Simulation summary

[DFT-HSE06] zinc oxide (ZnO), nearest-neighbor Li(Zn)–Mg(Zn) pair (remark: Li_Zn probably holds its hole too weakly here): binding energy (positive if they attract) (Fermi level at mid-gap) = -0.01 eV, binding energy (positive if they attract) (Fermi level at the conduction band's bottom) = -0.01 eV
[DFT-r2SCAN] silicon (Si), nearest-neighbor As(Si)–Nᵢ pair: binding energy (positive if they attract) (As_Si(+1) + N_i(+1) → As_Si–N_i(+2)) = -0.17 eV, binding energy (positive if they attract) (As_Si(+1) + N_i(-1) → As_Si–N_i(0)) = 0.79 eV
[PBE0] hexagonal La2O3 (P-3m1), Ge on La's site next to N on O's site (remark: Ge_La–N_O(+5) may not be converged; N_O(+4) may not be converged): binding energy (positive if they attract) (Ge_La(+1) + N_O(+4) → Ge_La–N_O(+5)) = 0.60 eV
[DFT-r2SCAN] anatase (titanium dioxide), nearest-neighbor Al(Ti)–Y(Ti) pair (remark: the host may rearrange around Al_Ti–Y_Ti(+1); a lower state of Al_Ti–Y_Ti(+1) may be missing; the host may rearrange around Y_Ti(+1)): binding energy (positive if they attract) (Al_Ti(0) + Y_Ti(+1) → Al_Ti–Y_Ti(+1)) = 0.56 eV
[PBE0] monoclinic zirconia, nearest-neighbor Si(Zr)–Vac(O) pair: binding energy (positive if they attract) (Si_Zr(0) + v_O(+2) → Si_Zr–v_O(+2)) = 1.12 eV, binding energy (positive if they attract) (Si_Zr(0) + v_O(0) → Si_Zr–v_O(0)) = 0.73 eV, binding energy (positive if they attract) (Si_Zr(-1) + v_O(0) → Si_Zr–v_O(-1)) = 0.94 eV
[PBE0] monoclinic hafnium oxide, nearest-neighbor N(O)–Sc(Hf) pair (remark: the host may rearrange around N_O(+3)): binding energy (positive if they attract) (N_O(+3) + Sc_Hf(-1) → N_O–Sc_Hf(+2)) = 1.29 eV
[DFT-r2SCAN] 2H-tungsten diselenide, nearest-neighbor Vac(Se)–Vac(W) pair: binding energy (positive if they attract) (v_Se(0) + v_W(0) → v_Se–v_W(0)) = 1.94 eV
[DFT-HSE06] cuprous oxide (Cu₂O) (Pn3̄m), nearest-neighbor Mg(Cu)–Mg(Cu) pair: binding energy (positive if they attract) (Mg_Cu(+1) + Mg_Cu(+1) → Mg_Cu–Mg_Cu(+2)) = 0.14 eV
[PBE0] wurtzite AlN (P63mc), Ca on Al's site next to Zr on Al's site: binding energy (positive if they attract) (Ca_Al(+1) + Zr_Al(+1) → Ca_Al–Zr_Al(+2)) = -0.11 eV, binding energy (positive if they attract) (Ca_Al(0) + Zr_Al(+1) → Ca_Al–Zr_Al(+1)) = 0.22 eV, binding energy (positive if they attract) (Ca_Al(-1) + Zr_Al(+1) → Ca_Al–Zr_Al(0)) = 0.61 eV, binding energy (positive if they attract) (Ca_Al(-1) + Zr_Al(0) → Ca_Al–Zr_Al(-1)) = 0.11 eV
[DFT-r2SCAN] CuAu-type As₂GaIn, nearest-neighbor C(As)–Te(As) pair, ordered alloy phase: binding energy (positive if they attract) (C_As(-1) + Te_As(+1) → C_As–Te_As(0)) = 0.37 eV
[DFT-HSE06] 4H-silicon carbide, nearest-neighbor As(Si)–Be(Si) pair: binding energy (positive if they attract) (As_Si(+1) + Be_Si(-1) → As_Si–Be_Si(0)) = 0.56 eV, binding energy (positive if they attract) (As_Si(+1) + Be_Si(-2) → As_Si–Be_Si(-1)) = 0.98 eV
[DFT-r2SCAN] InGaZnO4 (P2/m), F on O's site next to N on O's site, an ordered alloy (remark: the host may rearrange around N_O(+2)): binding energy (positive if they attract) (F_O(+1) + N_O(+2) → F_O–N_O(+3)) = -0.67 eV
[DFT-HSE06] C-type yttrium oxide, nearest-neighbor Al(Y)–Hᵢ pair: binding energy (positive if they attract) (Fermi level at mid-gap) = 0.60 eV
[DFT-HSE06] α-alumina (R3̄c), nearest-neighbor Hf(Al)–Zn(Al) pair (remark: Hf_Al–Zn_Al(-2) is lower with its parts further apart; some electrons of Hf_Al(-2) may be the host's own): binding energy (positive if they attract) (Fermi level at the conduction band's bottom) = -0.17 eV
[PBE0] α-quartz silica (P3₂21), nearest-neighbor Al(Si)–Mg(Si) pair (remark: the host may rearrange around Mg_Si(0)): binding energy (positive if they attract) (Al_Si(-1) + Mg_Si(0) → Al_Si–Mg_Si(-1)) = 0.93 eV
[DFT-HSE06] HZO (HfZrO₄) (Pc), nearest-neighbor Sc(Hf)–Ti(Hf) pair, ordered alloy phase: binding energy (positive if they attract) (Fermi level at mid-gap) = 0.08 eV, binding energy (positive if they attract) (Fermi level at the conduction band's bottom) = -0.26 eV, binding energy (positive if they attract) (between neutral defects) = 0.14 eV